formula  space group  system  functional  remark  result
Ba$_3$LaO$_4$  I4/mmm  -  r²SCAN  -  absorption of a small sphere in water (400 to 700 nm) 3.8 μm²/μm³; absorption of a small sphere in water (700 to 1350 nm) 37 μm²/μm³
Ba2Pt4BiSb3  P-4m2  121Sb Mössbauer spectrum  r2SCAN+rVV10  -  mean isomer shift against InSb 0.75 mm/s
CsH$_3$Na$_2$(010) surface  Immm  film thickness 9.5 Å  LDA  -  surface electron affinity 1.60 eV
Sr3Zn2Ge2  C2/m  -  r²SCAN  -  reflectance (450 nm) 41 %; reflectance (550 nm) 45 %; reflectance (633 nm) 46 %; reflectance (650 nm) 46 %
Ag$_6$Ba$_2$InMg  C2/m  -  r²SCAN  -  electrons per atom (filled shells, In 5p) 2.9; band centre from the Fermi level (filled shells, In 5p) -1.99 eV
Ti3Co4Cu  R-3m  neutral Co vacancy (next to 6 Co, 1 Cu and 7 Ti), 32-atom cell  PBEsol  -  density of states within about 0.4 eV of the Fermi level 0.699 states/eV per atom
CaNi$_5$P$_3$  Cmcm  -  r²SCAN  -  states at the Fermi level per eV per atom of its element (Ca 3d) 0.22; states at the Fermi level per eV per atom of its element (Ni 3d) 0.51; states at the Fermi level per eV per atom of its element (P 3p) 0.32
AmO$_6$Sr$_2$U  P2$_1$/c  -  r2SCAN+U  -  mean Bader charge (Sr) 1.61 e; mean Bader charge (U) 2.75 e; mean Bader charge (Am) 2.06 e; mean Bader charge (O) -1.34 e
AgI$_2$Rb  Cmcm  -  r2SCAN+rVV10  -  electron mass (along a) 0.26 m_e; electron mass (along c) 0.32 m_e; electron mass (along b) 0.42 m_e
AgAlTeS  Cc  (11-1) surface, ending in Ag over S, from the bulk band edges  r2SCAN+rVV10  -  surface electron affinity 3.58 eV
stannite CoCu$_2$GeSe$_4$  -  -  SevenNet-l3i5 (machine-learned potential)  -  energy of formation -0.21 eV/atom
amorphous Al$_2$O$_3$-HfO$_2$-SiO$_2$ (30.9 mol% SiO$_2$ and 23.5 mol% Al$_2$O$_3$, balance HfO$_2$)  -  -  r2SCAN with HSE06's shift  a learned potential made the glass  computed Tauc gap 6.076 eV; refractive index at 633 nm 1.775
Ir$_5$MnSc$_6$  Cmmm  -  r2SCAN+SOC  -  magnetic anisotropy constant 0.27 MJ/m³; magnetic anisotropy energy 0.35 meV per magnetic atom; magnetic anisotropy field 2.9 T; magnetic hardness parameter 2.51; bound on the energy product 11 kJ/m³; spin magnetisation 0.23 T
amorphous La$_{0.4}$O$_{0.6}$  -  Au$_\text{i}$ center  HSE06  this method missed its lab check; a learned potential made the glass; often inside a band  standard deviation over sites of the vertical level above valence band (charge +2 to +3) 0.70 eV
1T-zirconium(IV) selenide  -  -  PBEsol, harmonic, on the crystal relaxed again in that  without LO-TO splitting  top optical phonon 247 cm-1
Hf$_2$NbS$_{12}$V$_5$  P1  -  r2SCAN-L  doubtful: it includes the strain energy of another functional's geometry  energy of formation -1.12 eV/atom
La$_2$N$_5$PTh  I4/mcm  -  r²SCAN  -  electrons per atom (filled shells, Th 5f) 0.6; band centre from the valence band top (filled shells, Th 5f) -1.87 eV; electrons per atom (filled shells, P 3p) 1.1; band centre from the valence band top (filled shells, P 3p) -5.33 eV; electrons per atom (filled shells, N 2p) 4.1; band centre from the valence band top (filled shells, N 2p) -2.67 eV
CGe$_3$Si$_6$(11$\bar{2}$0) surface  R3m  film thickness 7.5 Å  PBEsol  doubtful: the cells may differ in a second way, such as a distortion that only some of them made, so their differences needn't come from the stated change  work function 4.88 eV
INU  P4/nmm  -  r2SCAN+rVV10  -  spin polarisation of current 100 %
cubic spinel cadmium indium oxide  -  (111) in-plane biaxial strain of -1.2%  PBEsol  -  lowest optical phonon at the zone centre (negative if imaginary) 76.62 cm⁻¹
Al$_4$Ga  I4/mmm  -  r²SCAN  -  nearest neighbours (Al–Al) 2.81 Å; nearest neighbours (Ga–Al) 2.85 Å
CaLa$_9$Sn$_2$  P4/mmm  -  r²SCAN  -  net moment 0.00 μB/atom
LaRh$_2$Ti$_2$(100) surface  I4/mmm  film thickness 4.3 Å  HSE06  -  work function 3.57 eV
Ni8AgBe3Si4  #221  -  r²SCAN  -  net moment 0.00 μB/atom
ClPaRbSe$_2$  P2$_1$/m  -  r2SCAN+rVV10  -  energy above hull 45 meV/atom; cohesive energy 4.73 eV/atom; density 4.97 g/cm³; formation energy with spin-orbit coupling -1.848 eV/atom
junction between AgNbO$_3$ and YInO$_3$, (001) orientation, at the in-plane lattice constant of YInO$_3$  -  -  a dielectric-dependent hybrid+SOC  this method failed a lab check: barrier for electrons  electron barrier from the first layer into the second 1.882 eV
RuSSb  P2$_1$/c  -  r²SCAN  -  lowest optical phonon at the zone centre (negative if imaginary) 108.9 cm⁻¹; mean lattice thermal conductivity at 300 K 21.70 W/(m K); mean lattice thermal conductivity at 300 K with a single isotope of each element 22.43 W/(m K)
lithium vanadium disulfide (LiVS$_2$)  P6$_3$/mmc  -  HSE06  -  computed least direct gap 1.70 eV
monolayer MoTe2 on Ag(100)  -  -  r2SCAN+rVV10  -  unrelaxed work of separation 0.768 J/m²; spacing 2.801 Å; work function of the contact 4.356 eV
C$_6$H$_4$Cl$_2$  P2$_1$/c  -  r2SCAN+rVV10  -  elastic constant (C11) 15.4 GPa; elastic constant (C12) 7.2 GPa; elastic constant (C13) 7.1 GPa; elastic constant (C22) 17.6 GPa; elastic constant (C23) 7.0 GPa; elastic constant (C33) 25.6 GPa
C$_{16}$H$_6$Cl$_2$N$_4$  P2$_1$/c  external pressure of 4 GPa  HSE06+D3(BJ)  -  computed smallest direct gap 2.143 eV; hole mass (harmonic mean over directions) 1.992 m_e
CSc$_2$ZnZr  P4/mmm  -  r²SCAN  -  quadrupole coupling size (Zr) 103 MHz; highest NQR line (Zr) 30.9 MHz; field gradient Vzz (Zn) 0.19 ×10²¹ V/m²; field gradient's asymmetry (Zn) 0.00; quadrupole coupling size (Zn) 0.548 MHz; highest NQR line (Zn) 0.164 MHz